O₄TaV in #30
functional: PET-OMat-S (machine-learned potential)
unit cell volume: 136.8 Å³
number of atoms in the cell: 12

Sn2Cd3S3Se2 in R3m
functional: DFT-PBEsol
unit cell volume (hexagonal axes, Z = 3): 870.0 Å³

Sr2Cu2ThSe5 in C2/m
functional: r²SCAN+rVV10
unit-cell volume: 493.2 Å³
number of atoms in the cell: 20
volume per atom: 24.66 Å³

CdCu₂Se₃SnTe in #38
functional: DFT-r2SCAN
unit cell volume (32 atoms): 831.6 Å³

La₂O₁₅Si₆ in #167
functional: DFT-r2SCAN
volume of the unit cell (hexagonal axes): 1875 Å³
number of atoms in the cell: 138

Mo₃Ni₂O₈ in #186
functional: LAK
unit cell volume: 290.7 Å³
number of atoms in the cell: 26

IrPt₄Rh₅ in #123
functional: DFT-r2SCAN
unit cell volume (Z = 1): 144.2 Å³

ordered InSe₀.₇₅S₀.₂₅ in #156
functional: PBE+D3(BJ)
cell volume V: 226.0 Å³
number of atoms in the cell: 8

LiScI4 in P2/m
functional: r²SCAN+D3(BJ)
cell volume: 206.4 Å³
number of formula units Z: 1
volume per atom: 34.40 Å³

Cs2MoO2S2 in C2/c
functional: DFT-r2SCAN
unit cell volume (Z = 4): 815.3 Å³

tetragonal silver gallium sulfide
functional: PET-MAD-S 1.6 (machine-learned potential)
conventional cell volume: 344.7 Å³
number of atoms in the cell: 16

NaPd₂Se₃ in #164
functional: r²SCAN+rVV10
unit cell volume: 263.8 Å³
number of formula units Z: 2